First-principles data

Ga4 Gd12 O23 [#6] was studied in r²SCAN, where its conventional cell volume equals 1110 Å³, its number of atoms in the cell equals 78 and its volume per atom equals 14.23 Å³.

Within GGA-PBEsol, Al2 Ge1 Mg1 O6 [#146] is found to have a volume of the unit cell (hexagonal axes, Z = 3) of 273.2 Å³ and a volume per atom of 9.108 Å³.

Ti2CS2 [I4/mmm] was studied in PBE+D3(BJ), where its volume of the unit cell equals 165.7 Å³, its number of atoms in the cell equals 10 and its volume per atom equals 16.57 Å³.

Within PET-OMat-S (machine-learned potential), BeCdHgTe3 [P3m1] is found to have a volume of the conventional unit cell (6 atoms) of 190.9 Å³.

Within HSE, Ca4PtP2 [R-3m] is found to have a unit cell volume (hexagonal axes) of 515.1 Å³ and a number of atoms in the cell of 21.

C2 Cr1 Nb1 [#25] was studied in MACE-MPA-0 (machine-learned potential), where its volume of the conventional unit cell equals 40.17 Å³ and its number of formula units Z equals 1.

Within MACE-MPA-0 (machine-learned potential), pyrochlore neodymium zirconate is found to have a unit-cell volume (Z = 8) of 1257 Å³.

diamond-cubic Ge [Fd-3m] was studied in r²SCAN, where its unit cell volume equals 182.6 Å³, its number of atoms in the cell equals 8 and its volume per atom equals 22.82 Å³.

Au3 F1 O4 S1 [#215] was studied in GGA-PBEsol, where its unit-cell volume equals 125.3 Å³ and its number of formula units Z equals 1.

Within r2SCAN+U, Mn4 Mo3 O13 [#146] is found to have a cell volume V (hexagonal axes, Z = 3) of 1743 Å³ and a volume per atom of 29.05 Å³.

Within r²SCAN, S4 Si1 Zn2 [#26] is found to have a volume of the conventional unit cell of 579.0 Å³ and a number of atoms in the cell of 28.

Within r2SCAN+rVV10, BeGeN2 [Pna21] is found to have a cell volume of 146.2 Å³ and a number of formula units Z of 4.

Be1 Hg3 S4 [#121] was studied in r2SCAN+D3(BJ), where its unit cell volume (Z = 2) equals 352.9 Å³.

Within TM, Al4 As2 Cd1 Sb2 Se1 [#6] is found to have a conventional cell volume of 522.0 Å³, a number of atoms in the cell of 20 and a volume per atom of 26.10 Å³.

Al4P2AsSb [Cm] was studied in GFN1-xTB (tight binding), where its unit cell volume equals 354.6 Å³, its number of formula units Z equals 2 and its volume per atom equals 22.16 Å³.

Within vdW-DF-cx, Bi1 Rb1 [#123] is found to have a unit-cell volume (Z = 4) of 302.2 Å³.

tin (Sn) [#139] was studied in GGA-PBEsol, where its unit-cell volume equals 300.2 Å³ and its number of atoms in the cell equals 8.

Within GGA-PBEsol, TaVNi6 [Cmmm] is found to have a conventional cell volume (16 atoms) of 181.8 Å³.

Within PET-MAD-S 1.6 (machine-learned potential), Al1 Ga2 In3 N6 [#38] is found to have a cell volume of 261.3 Å³ and a number of atoms in the cell of 24.

Fe64 Rh1 Si63 [#221] was studied in r²SCAN, where its unit cell volume equals 1303 Å³ and its number of formula units Z equals 1.

Within r²SCAN, L12 MgAg3 [#221] is found to have a unit cell volume of 69.84 Å³ and a number of formula units Z of 1.

Within PBE+D3(BJ), Mo1 Se4 Sn1 [#187] is found to have a unit-cell volume of 133.0 Å³ and a number of formula units Z of 1.

Within GGA-PBEsol, lutetium(III) oxide (Lu2O3) [#63] is found to have a volume of the conventional unit cell (Z = 4) of 248.9 Å³ and a volume per atom of 12.44 Å³.

Hg3 Te4 Zn1 [#121] was studied in Stillinger-Weber (force field), where its unit cell volume equals 516.8 Å³, its number of formula units Z equals 2 and its volume per atom equals 32.30 Å³.